Fe₅Hf (space group F-43m) (+3.6% uniaxial strain along [110]) was studied in OFR2, where its magnetic moment per atom equals 1.87 μ_B/atom.